[r2SCAN meta-GGA] tetragonal CsNa8B21O36 (space group I-4): E_hull = 0.0 meV/atom, energy of cohesion = 6.21 eV/atom, ρ = 2.49 g cm⁻³
[r2SCAN meta-GGA] Co3Si5 (space group P-4n2): atomic volume = 11.8 Å3/atom
[r²SCAN with HSE06 band edges] Zn5TeSe4 (space group I-4m2), Se on Zn's site, site 4e at 0 0 0.19: no. of unpaired e⁻ (charge +2) = 0.00, no. of unpaired e⁻ (charge +1) = 1, no. of unpaired e⁻ (charge 0) = 0.00, no. of unpaired e⁻ (charge -2) = 0.00
[r2SCAN meta-GGA] BaCaSn2 (space group Cmcm): N_5d(EF) of Ba in states/(eV·Ba atom) = 0.36, N_3d(EF) of Ca in states/(eV·Ca atom) = 0.30, N_5s(EF) of Sn in states/(eV·Sn atom) = 0.018, N_5p(EF) of Sn in states/(eV·Sn atom) = 0.24
[HSE06 hybrid DFT] Ta3W4Cr (space group P4/mmm), (110) surface, 8.9 Å film: calculated E_gap = 0.00 eV
[HSE06 hybrid DFT] monoclinic Ca3Ce2HfN6 (space group C2/m): calculated Eg^dir = 2.24 eV, calculated band gap including spin-orbit coupling = 2.21 eV, calculated smallest direct gap including spin–orbit coupling (SOC) = 2.21 eV
[r2SCAN meta-GGA] trigonal YPt2CuSi2 (space group P-3m1): width of the hyperbolic region = 0.12 eV, average interband ε₂ between 800 and 2500 nm = 18
[r2SCAN meta-GGA] rhombohedral MgPtO3 (space group R3c), temp. 300 K: κL along a in a single 100 nm grain = 16 W/mK, lattice thermal conductivity along the b axis within a single 100 nm grain = 16 W/mK, phonon thermal conductivity in the c direction inside one 100 nm grain = 19 W/mK
[GGA-PBEsol] BaScV2O8 (space group P-3m1), neutral Ba interstitial, 36-atom cell, from the pure elements (remark: doubtful): formation enthalpy = -9.25 eV
[r2SCAN meta-GGA] hexagonal Mg6AuAl2 (space group P-62m): L* (CIELAB colour) = 92, a* (CIELAB colour) = 0.00, CIELAB b* = -1, chroma (C*ab) = 1
[DD-r²SCANH] monoclinic Al2Si2S5O (space group Cm): calculated E_gap = 3.37 eV
[r²SCAN+rVV10 with HSE06 band edges] cubic SrO (100)/hexagonal BeO (10-10) interface: valence band offset (SrO relative to BeO) = 1.35 eV, conduction band offset (SrO relative to BeO) = -3.47 eV